Computed values

monoclinic aluminium niobate (C2/m, no. 12); r2SCAN meta-GGA; electron Fröhlich parameter α_e 3.11; E_b (electron polaron) 300 meV; hole polaron coupling constant (Froehlich alpha) 4.37; polaronic binding energy of a hole 432 meV; averaged LO-phonon energy E_LO 93 meV
dicalcium aluminosilicate (Ca2Al2SiO7) (P21, no. 4); r2SCAN meta-GGA; electron Fröhlich parameter α_e 2.65; E_b (electron polaron) 167 meV; conduction-band polaron mass 0.81 m_e; hole polaron coupling constant (Froehlich alpha) 8.16; averaged LO-phonon energy E_LO 61 meV
Zn3Al2Se6 (R3); r2SCAN meta-GGA; electron Fröhlich parameter α_e 0.525; E_b (electron polaron) 17 meV; conduction-band polaron mass 0.19 m_e; hole polaron coupling constant (Froehlich alpha) 1.53; polaronic binding energy of a hole 49 meV; polaron effective mass m_p* (holes) 1.6 m_e
barium palladium tungsten oxide BaPdWO6 (P312, no. 149); r2SCAN meta-GGA; electron Fröhlich parameter α_e 5.10; E_b (electron polaron) 237 meV; hole polaron coupling constant (Froehlich alpha) 3.46; polaronic binding energy of a hole 160 meV; polaron effective mass m_p* (holes) 3.3 m_e; averaged LO-phonon energy E_LO 45 meV
potassium gold selenide K3AuSe2 (R-3c, no. 167); r2SCAN+rVV10 and r2SCAN; electron Fröhlich parameter α_e 2.24; E_b (electron polaron) 44 meV; conduction-band polaron mass 0.70 m_e; hole polaron coupling constant (Froehlich alpha) 5.78; averaged LO-phonon energy E_LO 19 meV
ordered Mg0.75Zn0.25O (R-3m, no. 166); r2SCAN meta-GGA; electron Fröhlich parameter α_e 1.79; E_b (electron polaron) 145 meV; conduction-band polaron mass 0.53 m_e; hole polaron coupling constant (Froehlich alpha) 4.89; polaronic binding energy of a hole 419 meV; averaged LO-phonon energy E_LO 79 meV
Sr2Zn2O2SeS (P3m1); r2SCAN meta-GGA; electron Fröhlich parameter α_e 1.19; E_b (electron polaron) 49 meV; conduction-band polaron mass 0.32 m_e; hole polaron coupling constant (Froehlich alpha) 2.38; polaronic binding energy of a hole 99 meV
Mg3BeAl8O16 (P63mc); r2SCAN meta-GGA; electron Fröhlich parameter α_e 1.63; E_b (electron polaron) 169 meV; conduction-band polaron mass 0.56 m_e; averaged LO-phonon energy E_LO 102 meV